Computed values

C₁₉H₂₄Cl₂N₂O₉ in #1 by r2SCAN+rVV10 => mean Bader charge (C) 0.12 e, mean Bader charge (H) 0.13 e, mean Bader charge (O) -1.06 e, mean Bader charge (N) -1.21 e, mean Bader charge (Cl) 3.29 e
CoGaSe₃ in #62 by r2SCAN meta-GGA => mean Bader charge (Co) 0.65 e, mean Bader charge (Ga) 1.05 e, mean Bader charge (Se) -0.56 e
Hg₃SnO₂F₆ in #164 by r2SCAN+rVV10 => mean Bader charge (Hg) 1.17 e, mean Bader charge (Sn) 2.83 e, mean Bader charge (O) -0.91 e, mean Bader charge (F) -0.76 e
K₂SiCl₆ in #225 by r2SCAN+rVV10 => mean Bader charge (K) 0.88 e, mean Bader charge (Si) 2.88 e, mean Bader charge (Cl) -0.77 e
LaSc₂ in #166 by r2SCAN meta-GGA => mean Bader charge (La) -0.34 e
Ba₂Ni₂Cu in #166 by r2SCAN+rVV10 => mean Bader charge (Ba) 0.67 e, mean Bader charge (Ni) -0.49 e, mean Bader charge (Cu) -0.37 e
Cs₂Pu₃O₈(SeO₃)₂ in #2 by r2SCAN+U => mean Bader charge (Cs) 0.92 e, mean Bader charge (Pu) 2.76 e, mean Bader charge (Se) 2.06 e, mean Bader charge (O) -1.02 e
TlCeCuS3 in Cmcm by r2SCAN meta-GGA => mean Bader charge (Tl) 0.68 e, mean Bader charge (Ce) 1.92 e, mean Bader charge (Cu) 0.48 e, mean Bader charge (S) -1.03 e
Ca₄Al₃Si in #25 by r2SCAN meta-GGA => mean Bader charge (Ca) 1.34 e, mean Bader charge (Al) -0.99 e, mean Bader charge (Si) -2.39 e
Zr₃Ru₂In in #123 by r2SCAN meta-GGA => mean Bader charge (Zr) 1.35 e, mean Bader charge (Ru) -1.59 e, mean Bader charge (In) -0.86 e
NiPd₃Zn in #12 by r2SCAN meta-GGA => mean Bader charge (Ni) 0.27 e, mean Bader charge (Pd) -0.26 e, mean Bader charge (Zn) 0.52 e
Pd₉Al₂Sn in #123 by r2SCAN meta-GGA => mean Bader charge (Pd) -0.48 e, mean Bader charge (Al) 1.74 e, mean Bader charge (Sn) 0.87 e
Zr2Ni2Sn in P42/mnm by r2SCAN meta-GGA => mean Bader charge (Zr) 1.49 e, mean Bader charge (Ni) -1.18 e, mean Bader charge (Sn) -0.62 e
Zr₆Ni₂N in #12 by r2SCAN meta-GGA => mean Bader charge (Zr) 0.99 e, mean Bader charge (Ni) -1.99 e, mean Bader charge (N) -1.96 e
Ba₃NiO₅ in #140 by r2SCAN+U => mean Bader charge (Ba) 1.56 e, mean Bader charge (Ni) 1.42 e, mean Bader charge (O) -1.22 e
Y3Pt4Ga2 in C2/m by r2SCAN meta-GGA => mean Bader charge (Y) 1.78 e, mean Bader charge (Pt) -1.50 e, mean Bader charge (Ga) 0.32 e